Calculations on Ba2Mg6ZnIn [R-3m] with r2SCAN yield a shear modulus of 20.3 GPa, a Young's modulus of 49.7 GPa, a Poisson ratio of 0.23, a density of 3.33 g/cm³, a hydrostatic bulk modulus of 30.3 GPa and a universal anisotropy index of 0.34.

With r2SCAN, we obtain for LaMg2Cu2 [C2/m] a shear modulus of 23.5 GPa, a Young's modulus of 61.8 GPa, a Poisson ratio of 0.32, a density of 4.80 g/cm³, a hydrostatic bulk modulus of 55.8 GPa and a universal anisotropy index of 1.2.

Calculations on Y2MgNi16 [R3m] with r2SCAN yield a shear modulus of 79 GPa and a Young's modulus of 205 GPa.

With r2SCAN, we obtain for L10 MnPd [P4/mmm] a shear modulus of 73 GPa and a Young's modulus of 188 GPa.

Calculations on Ti4Cu2In5 [P2/m] with r2SCAN yield a shear modulus of 62 GPa and a Young's modulus of 153 GPa.

Calculations on Ca5As4P4 [C2/m] with r2SCAN yield a shear modulus of 37.5 GPa, a Young's modulus of 90.4 GPa, a Poisson ratio of 0.21, a density of 3.34 g/cm³, a hydrostatic bulk modulus of 51.2 GPa and a universal anisotropy index of 0.28.

With r2SCAN, we obtain for Ba5Sr2Mg [Pmc21] a shear modulus of 6.1 GPa, a Young's modulus of 15.1 GPa, a Poisson ratio of 0.24, a density of 3.15 g/cm³, a hydrostatic bulk modulus of 9.7 GPa and a universal anisotropy index of 0.86.

Calculations on ScCrB4 [Pbam] with r2SCAN yield a shear modulus of 215 GPa and a Young's modulus of 485 GPa.

With r2SCAN+rVV10, we obtain for CuVO(SeO3)2 [P21/c] a shear modulus of 25.8 GPa, a Young's modulus of 64.0 GPa, a Poisson ratio of 0.24, a density of 4.45 g/cm³, a hydrostatic bulk modulus of 35.2 GPa and a universal anisotropy index of 2.9.

Calculations on Ti6CBi [R-3m] with r2SCAN yield a shear modulus of 75.7 GPa, a Young's modulus of 190 GPa, a Poisson ratio of 0.25, a density of 6.28 g/cm³, a hydrostatic bulk modulus of 128 GPa and a universal anisotropy index of 0.06.

Calculations on TiNbB4 [Immm] with r2SCAN yield a shear modulus of 247 GPa, a Young's modulus of 572 GPa, a Poisson ratio of 0.16, a density of 5.73 g/cm³, a hydrostatic bulk modulus of 278 GPa and a universal anisotropy index of 0.16.

Calculations on Pd2PtBi6 [P-31m] with r2SCAN+rVV10 yield a shear modulus of 25.1 GPa, a Young's modulus of 68.4 GPa, a Poisson ratio of 0.36, a density of 11.5 g/cm³, a hydrostatic bulk modulus of 81.1 GPa and a universal anisotropy index of 1.8.

With r2SCAN, we obtain for BaSc8As5Se5 [P2/m] a shear modulus of 42 GPa and a Young's modulus of 104 GPa.

With r2SCAN, we obtain for CaAcAl3O7 [P21] a shear modulus of 55.7 GPa, a Young's modulus of 144 GPa, a Poisson ratio of 0.29, a density of 4.72 g/cm³, a hydrostatic bulk modulus of 115 GPa and a universal anisotropy index of 0.26.

With r2SCAN+rVV10, we obtain for Sn3Se4 [R-3m] a shear modulus of 14 GPa and a Young's modulus of 38 GPa.

Calculations on YInTe2 [R-3m] with r2SCAN+rVV10 yield a shear modulus of 22 GPa and a Young's modulus of 54 GPa.

Calculations on CaMg5As4 [P-3m1] with r2SCAN yield a shear modulus of 31.9 GPa, a Young's modulus of 80.7 GPa, a Poisson ratio of 0.26, a density of 3.45 g/cm³, a hydrostatic bulk modulus of 56.4 GPa and a universal anisotropy index of 0.59.

Calculations on La2MgNi3Sn4 [P-4m2] with r2SCAN yield a shear modulus of 39.9 GPa, a Young's modulus of 104 GPa, a Poisson ratio of 0.30, a density of 7.34 g/cm³, a hydrostatic bulk modulus of 86.7 GPa and a universal anisotropy index of 0.32.

Calculations on Ti5Zn2C3 [R-3m] with r2SCAN yield a shear modulus of 92 GPa and a Young's modulus of 228 GPa.

Calculations on La6ZnSi2 [Immm] with r2SCAN yield a shear modulus of 21.6 GPa, a Young's modulus of 54.4 GPa, a Poisson ratio of 0.26, a density of 5.80 g/cm³ and a hydrostatic bulk modulus of 37.1 GPa.

Calculations on Be2Si2AsP3 [C2] with r2SCAN yield a shear modulus of 73.2 GPa, a Young's modulus of 175 GPa, a Poisson ratio of 0.20, a density of 2.92 g/cm³, a hydrostatic bulk modulus of 95.6 GPa and a universal anisotropy index of 0.27.

Calculations on NbOBr2Cl [C2] with r2SCAN+rVV10 yield a shear modulus of 12.4 GPa, a Young's modulus of 30.5 GPa, a Poisson ratio of 0.23, a density of 4.05 g/cm³, a hydrostatic bulk modulus of 16.0 GPa and a universal anisotropy index of 1.9.

Calculations on CsLa3In2Se6 [P-1] with r2SCAN yield a shear modulus of 11 GPa and a Young's modulus of 28 GPa.

With r2SCAN, we obtain for TiRu4Al3 [I4/mmm] a shear modulus of 114 GPa, a Young's modulus of 291 GPa, a Poisson ratio of 0.28, a density of 8.16 g/cm³, a hydrostatic bulk modulus of 224 GPa and a universal anisotropy index of 0.03.